{"formula": "tetragonal PdNiGe (palladium nickel germanide)", "sg": "P4/nmm, #129", "xc": "PBEsol", "ρ_0λ along c [10⁻¹⁶ Ω m²]": 31.50}
{"formula": "tetragonal W-Mo compound W5Mo", "sg": "P4/mmm, #123", "case": "same cell size and shape as Nb5Mo", "xc": "PBEsol", "ρ_0λ along c [10⁻¹⁶ Ω m²]": 9.075}